Computed values

In substituting for Sn (site 2 of 3) in VSn3S6Se2 (space group P2/m) (1 in 6) was studied in MACE-MPA-0 (machine-learned potential) (remark: doubtful: it includes the strain energy of another functional's geometry), where its substitution energy equals 0.31 eV.

Lithium incorporated on the silicon sublattice (Li_{Si}) in A15 Mo3Si (1 out of 8) was studied in MACE-MPA-0 (machine-learned potential), where its substitution energy equals 2.21 eV.

Germanium incorporated on the silicon sublattice (Ge_{Si}) in WSi (space group P4/nmm, tetragonal) (1 out of 16) was studied in DFT-HSE06, where its substitution energy equals 0.78 eV.

Within DFT-PBEsol, nitrogen incorporated on the oxygen sublattice (N_{O}) in Bi3LiO4At2 (space group C2, monoclinic) (1 out of 12) (remark: doubtful: the cell isn't fully relaxed) is found to have a substitution energy of 4.14 eV.

Within BEEF-vdW, P substituting for Te in hexagonal GaTe (space group P63/mmc) (1 in 16) (remark: doubtful: it includes the strain energy of another functional's geometry) is found to have a substitution energy of 0.88 eV.

Within OFR2, silicon incorporated on the nickel sublattice (Si_{Ni}) in B2 AlNi (space group Pm-3m, cubic) (1 out of 16) (remark: doubtful: it includes the strain energy of another functional's geometry) is found to have a substitution energy of 2.23 eV.

Within DFT-r2SCAN, nickel incorporated on the copper sublattice (Ni_{Cu}) in CuTi2H2 (space group I4/mmm, tetragonal) (1 out of 5) is found to have a substitution energy of -0.31 eV.

Within r²SCAN+rVV10, zinc incorporated on the copper sublattice (Zn_{Cu}) in chalcopyrite GaCuSe2 (space group I-42d, tetragonal) (1 out of 10) (remark: doubtful: it includes the strain energy of another functional's geometry) is found to have a substitution energy of 0.60 eV.